{"compound": "Pd11Ni3Sb2", "space_group": "Pmmn, no. 59", "method": "r²SCAN", "remark": "the magnetic order is undecided", "net moment per formula unit [μB]": 2.48}
{"compound": "Na2TlFeO4", "space_group": "P2/m", "method": "r2SCAN+U", "net moment per formula unit [μB]": 0.00}
{"compound": "Ir3EuB2", "space_group": "P6/mmm, no. 191", "method": "AM05+U", "net moment per formula unit [μB]": 6.96}
{"compound": "In3AsSe3", "space_group": "Pmm2, no. 25", "method": "r2SCAN+rVV10", "net moment per formula unit [μB]": 0.00}
{"compound": "Co2Na3SbO6", "space_group": "C2/m, no. 12", "method": "HSE06", "remark": "the magnetic order is undecided", "net moment per formula unit [μB]": 0.00}
{"compound": "GeCrTe3", "space_group": "R-3, no. 148", "method": "HSE06", "net moment per formula unit [μB]": 3.0}
{"compound": "PdPt4FeP", "space_group": "P4/mmm, no. 123", "method": "LDA", "net moment per formula unit [μB]": 0.00}
{"compound": "Be3Ni4Li", "space_group": "Im-3m, no. 229", "method": "r²SCAN", "net moment per formula unit [μB]": 0.00}
{"compound": "Ni2Fe7", "space_group": "P-31m, no. 162", "method": "v2-sregTM", "remark": "another spin order may be lower", "net moment per formula unit [μB]": 20.13}
{"compound": "Pd3SrP2", "space_group": "C2/m, no. 12", "method": "r²SCAN", "net moment per formula unit [μB]": 0.00}
{"compound": "thallium(I) nitrate", "space_group": "R3m, no. 160", "method": "r²SCAN", "net moment per formula unit [μB]": 0.00}
{"compound": "CdHgTeS", "space_group": "Pmc2_1, no. 26", "method": "r2SCAN+rVV10", "net moment per formula unit [μB]": 0.00}
{"compound": "ReLa2O5", "space_group": "I4/m, no. 87", "method": "r2SCAN+rVV10", "net moment per formula unit [μB]": 0.00}
{"compound": "La2HgO2S2", "space_group": "P42/nmc", "method": "HSE06", "net moment per formula unit [μB]": 0.00}
{"compound": "cubic perovskite cesium calcium bromide", "space_group": "Pm-3m, no. 221", "method": "r2SCAN+D3", "net moment per formula unit [μB]": 0.00}
{"compound": "V5CrAs4", "space_group": "P4/m", "method": "GGA-PBE", "remark": "another spin order may be lower", "net moment per formula unit [μB]": 2.8}